| formula | symmetry | method | result |
|---|---|---|---|
| HfZrNiSi3 | #6 | DFT-PBEsol | conventional cell volume 94.07 Å³; number of formula units Z 1 |
| L12 PdCu3 | Pm-3m | revPBE | conventional cell volume (Z = 1) 52.68 Å³ |
| Sc3As2 | #166 | DFT-PBEsol | conventional cell volume (hexagonal axes, 15 atoms) 330.3 Å³; volume per atom 22.02 Å³ |
| SrNiOS | #47 | DFT-PBE | conventional cell volume (4 atoms) 72.94 Å³ |
| NiZr | Pm-3m | DFT-PBEsol | conventional cell volume (2 atoms) 31.79 Å³; volume per atom 15.90 Å³ |
| ScTiInC | #187 | PET-OMat-S (machine-learned potential) | conventional cell volume 134.5 Å³; number of formula units Z 2 |
| LiInS2 | #33 | B3LYP | conventional cell volume 380.0 Å³; number of atoms in the cell 16; volume per atom 23.75 Å³ |
| InGaO3 | R-3 | PBE+D3(BJ) | conventional cell volume (hexagonal axes) 346.3 Å³; number of formula units Z 6 |